{"formula": "CeY3(BO3)4", "sg": "R32", "xc": "r2SCAN+U", "unit cell volume (hexagonal axes, Z = 3) [Å³]": 757.2}
{"formula": "tetragonal AlGa2InAs4", "sg": "#82", "xc": "GGA-PBEsol", "unit cell volume (16 atoms) [Å³]": 383.4, "volume per atom [Å³]": 23.96}
{"formula": "orthorhombic La4NP2Bi", "sg": "#63", "xc": "GGA-PBEsol", "unit cell volume [Å³]": 894.3, "number of formula units Z": 4}
{"formula": "tetragonal CaNaBN2", "sg": "#119", "xc": "PET-MAD-S 1.6 (machine-learned potential)", "unit cell volume [Å³]": 176.8, "number of atoms in the cell": 10}
{"formula": "LiAlO2", "sg": "Aem2", "xc": "GGA-PBEsol", "unit cell volume (32 atoms) [Å³]": 327.3}
{"formula": "orthorhombic Mg3CdS4", "sg": "#25", "xc": "SG4", "unit cell volume [Å³]": 183.7, "number of formula units Z": 1}
{"formula": "cubic AlIrHfCa", "sg": "#216", "xc": "GGA-PBEsol", "unit cell volume (16 atoms) [Å³]": 281.8}
{"formula": "triclinic BeMgLiH5", "sg": "#2", "xc": "r²SCAN", "unit cell volume [Å³]": 148.6, "number of formula units Z": 2}
{"formula": "RuRh2Pt", "sg": "I-4m2", "xc": "SevenNet-0 (machine-learned potential)", "unit cell volume (Z = 2) [Å³]": 116.1}
{"formula": "Ga2B4As3Sb3", "sg": "P3m1", "xc": "PET-OMAD-S+D3(BJ) (machine-learned potential)", "unit cell volume [Å³]": 217.4, "number of atoms in the cell": 12, "volume per atom [Å³]": 18.12}
{"formula": "hcp Gd", "xc": "r2SCANh", "unit cell volume [Å³]": 68.84, "number of atoms in the cell": 2}
{"formula": "monoclinic Ni2Pd4Fe3", "sg": "#12", "xc": "r²SCAN", "unit cell volume [Å³]": 237.7, "number of formula units Z": 2, "volume per atom [Å³]": 13.21}
{"formula": "cubic AgBC4N4", "sg": "#215", "xc": "SevenNet-l3i5 (machine-learned potential)", "unit cell volume (Z = 1) [Å³]": 193.9}
{"formula": "tetragonal ZnLaPt2", "sg": "#123", "xc": "PET-OMat-S (machine-learned potential)", "unit cell volume [Å³]": 78.22, "number of formula units Z": 1, "volume per atom [Å³]": 19.56}
{"formula": "monoclinic AlTlPAs", "sg": "#6", "xc": "PET-OMat-S (machine-learned potential)", "unit cell volume [Å³]": 205.6, "number of formula units Z": 2}
{"formula": "monoclinic KSbB2O6", "sg": "#9", "xc": "HSE", "unit cell volume (40 atoms) [Å³]": 500.8}